Crystal  Symmetry  Case  Method  Remark  Result  expt.
NbAu3S3Se  No. 160  -  DD-PBE0  -  calculated smallest valence-to-conduction band gap at the same k-point 2.007 eV  -
rhombohedral EuOF  -  -  r2SCAN  -  ΔH_f -3.63 eV/atom  -
Al2BaTe4  No. 125  -  r²SCAN+rVV10  -  average self-force constant of Ba 51 N/m; average self-force constant of Al 134 N/m; average self-force constant of Te 98 N/m  -
non-crystalline 42.9Al2O3·57.1TiO2  -  -  r²SCAN with HSE06's shift  a learned potential made the glass  calculated Tauc bandgap E_g 4.205 eV; index of refraction at 633 nm 2.001  -
Al2BPAs2  P3m1  -0.5% biaxial strain in the (0001) plane  r2SCAN  -  a 3.739 Å; unit cell dimension c 9.403 Å; density 3.582 g cm⁻³; ⟨d_NN⟩ 2.248 Å; d_min(Al–first shell) 2.363 Å; longest center-to-vertex distance in the Al coordination polyhedron 2.425 Å  -
MgFeRuP2  I-4m2  -  r2SCAN  -  net spin moment 0.00 μB/atom  -
CrMg5Se6  No. 12  -  r2SCAN  -  n-type DOS effective mass 4.1 m₀; 300 K effective density of conduction-band states N_C 2.1e+20 per cm³; splitting between the lowest CB and the next like-spin CB 0.82 eV; m_h* 1.5 m₀; density of states effective mass of holes 2.7 m₀; valence band effective density of states N_v at 300 K 1.1e+20 per cm³  -
Zn3Co2Mn  No. 65  (001) biaxial strain, ε = +1%  PBEsol+DMFT  -  largest persistent d-electron local moment in the paramagnet 3.138 μB; max. d-shell μ_inst 3.337 μB  -
anatase TiO2  -  N-N pair (N_O–N_O)  r2SCAN  N_O–N_O(+6) may not be converged; a level of N_O–N_O may be missing  E_bind (> 0 is attractive) for (N_O-N_O)[+6] formed from N_O[+2] + N_O[+4] 2.71 eV  -
Al4La17Si9N33  No. 216  -  r2SCAN  -  valence-band separation E_v1 − E_v2 0.06 eV  -
K2NaCoC6N6  No. 14  -  r²SCAN shifted to the HSE06 gap  -  n (E ∥ b, λ = 589 nm) 1.62; refractive index at 589 nm at 10° to the c axis 1.62; index of refraction at 589 nm approximately perpendicular to the bc-plane 1.64  -
Nb2Ti  No. 12  -  r2SCAN  elastically unstable  elastic stiffness C11 187 GPa; elastic stiffness C12 123 GPa; elastic stiffness C13 139 GPa; elastic stiffness C22 205 GPa; elastic stiffness C23 119 GPa; elastic stiffness C33 185 GPa  -
BaHfP2O8  No. 12  Ba self-interstitial (Ba_i)  HSE06  further charges may be stable  (+2/+1) defect level above the top of the valence band 6.13 eV; (+2/+1) defect level below the bottom of the conduction band 0.70 eV; (+1/0) defect level above the top of the valence band 6.36 eV; (+1/0) defect level below the bottom of the conduction band 0.46 eV  -
Sn3HgCs2Se8  No. 19  -  r²SCAN+rVV10, corrected for spin-orbit coupling  -  ΔH_f -0.72 eV/atom  -
Sc2LaTl3Te6  No. 12  -  r²SCAN+rVV10  -  mean Bader effective charge Q_B of Tl 0.49 e; mean Bader effective charge Q_B of La 1.71 e; mean Bader effective charge Q_B of Sc 1.70 e; mean Bader effective charge Q_B of Te -1.09 e  -
Zn14AgTlS16  No. 44  -  r²SCANh  -  density 4.46 g cm⁻³  -
FeYb2H6  No. 225  -  PET-OMat-S (machine-learned potential)  -  wavenumber of the lowest-lying optical phonon at the Brillouin zone centre (negative if imaginary) 117.4 cm-1  -
GeTe  No. 36  -  r²SCAN+rVV10  -  calculated electronic band gap 0.60 eV  GeTe (amorphous): optical gap 0.52 eV (298 K, photon energy where absorption coefficient is 100 cm-1)
MoW3Te2Se6  No. 187  -  r²SCAN+rVV10 and r²SCAN  signs depend on the cell's orientation  piezoelectric stress constant (e22) -0.09 C/m2  -
MgS  No. 216  -  r2SCAN  -  phonon thermal conductivity κ_ph in the direction where it is highest, from the Boltzmann equation with r2SCAN at 300 K 43.24 W/(m·K)  -
Ga2Zn2Mg  No. 139  -  r2SCAN  -  Zn 3d PDOS at E_F (states/eV/Zn atom) 0.008; Ga 4s PDOS at E_F (states/eV/Ga atom) 0.049; Ga 4p PDOS at E_F (states/eV/Ga atom) 0.26  -
YbAl2Cl8  I41/acd  -  r²SCAN+rVV10  -  zz component of the Yb electric-field-gradient tensor in its principal axis system 9.72 ×10²¹ V/m²; asymmetry parameter of the electric field gradient at Yb 0.00; zz component of the Al electric-field-gradient tensor in its principal axis system -1.06 ×10²¹ V/m²; asymmetry parameter of the electric field gradient at Al 0.50; Al NQCC (absolute value) 3.75 MHz; highest pure quadrupole resonance frequency of aluminum 1.08 MHz  -
HgAu2SiS3Se  No. 8  -  LDA  doubtful: the gap is so narrow that the bands may be inverted  directionally averaged hole effective mass (harmonic mean) 0.338 m₀  -
Y3Pd3CdPb2  Amm2  -  PET-OMat-S (machine-learned potential)  -  K_0 75 GPa  -